Simulation summary

| compound | symmetry | theory | remark | result |
|---|---|---|---|---|
| Zr2TiAg2 | I4/mmm | r2SCAN | - | unit cell volume (10 atoms) 193.9 Å³; volume per atom 19.39 Å³ |
| FePtNi6 | Pmm2, #25 | EAM (force field) | - | volume of the unit cell (8 atoms) 88.95 Å³ |
| GaAsO3 | R3m | r2SCAN | - | conventional cell volume (hexagonal axes) 186.8 Å³; number of atoms in the cell 15; volume per atom 12.46 Å³ |
| Al4PAs2Sb | I-4, #82 | PBEsol | - | cell volume 379.4 Å³; number of formula units Z 2 |
| MgInGaSnN4 | Pm, #6 | MACE-MPA-0 (machine-learned potential) | - | cell volume (8 atoms) 112.9 Å³; volume per atom 14.11 Å³ |
| Dy4Ni9Ge2Si3 | R-3m, #166 | PBE | - | unit cell volume (hexagonal axes, 54 atoms) 798.7 Å³; volume per atom 14.79 Å³ |
| Mg4SSeTe2 | Pm | PBEsol | - | cell volume V 228.2 Å³; number of atoms in the cell 8 |
| C12H9N3O2S | P-1, #2 | r2SCAN+rVV10 | - | cell volume V (Z = 2) 544.3 Å³ |
| Co3NiCu3Zn | P-6m2, #187 | PET-OMat-S (machine-learned potential) | - | cell volume V 92.24 Å³; number of formula units Z 1; volume per atom 11.53 Å³ |
| Sc2SbS | Pnma, #62 | r2SCAN | - | unit-cell volume 353.3 Å³; number of atoms in the cell 16 |
| A-site-ordered perovskite SrCu3Ru4O12 | - | r2SCAN | - | unit-cell volume 412.4 Å³; number of formula units Z 2; volume per atom 10.31 Å³ |
| Zr4BN3 | Pm-3m, #221 | r2SCAN+SOC | - | unit cell volume (Z = 1) 100.9 Å³ |
| Lu2Co3NiSi4 | I212121, #24 | PET-OMat-S (machine-learned potential) | - | volume of the unit cell 571.2 Å³; number of atoms in the cell 40; volume per atom 14.28 Å³ |
| HfWRuC | P-6m2, #187 | OFR2 | - | unit cell volume (8 atoms) 109.3 Å³ |
| AuSb | Cmcm, #63 | SOGGA | doubtful: it relaxed to a cell whose proportions differ from the given one's by over 8% | volume of the conventional unit cell 183.7 Å³; number of formula units Z 4; volume per atom 22.97 Å³ |
| Mg3Ag5 | C222, #21 | LDA | - | unit cell volume 266.2 Å³; number of atoms in the cell 16 |
| CdSnSe | P3m1 | r2SCAN | - | volume of the conventional unit cell 77.44 Å³; number of atoms in the cell 3 |
| Eu2AgAuAs2 | P-6m2, #187 | MACE-MPA-0 (machine-learned potential) | - | unit-cell volume (Z = 1) 145.3 Å³ |
| SrPbN2 | I-42d | r2SCAN | - | volume of the unit cell 294.1 Å³; number of formula units Z 4; volume per atom 18.38 Å³ |
| bcc In | - | r2SCAN | - | conventional cell volume 52.95 Å³; number of atoms in the cell 2; volume per atom 26.47 Å³ |
| CsW9N12 | P-62m, #189 | r2SCAN | - | cell volume (22 atoms) 287.1 Å³ |
| Rb3SbSe4 | Pnma | r2SCAN+rVV10 | - | volume of the conventional unit cell 1141 Å³; number of formula units Z 4; volume per atom 35.66 Å³ |
| Co6PdCu | Pmm2 | PET-OMat-S (machine-learned potential) | - | conventional cell volume (8 atoms) 92.84 Å³; volume per atom 11.60 Å³ |
| GeSb4S4 | P-3m1, #164 | r2SCAN+D4 | - | unit cell volume (Z = 1) 230.0 Å³ |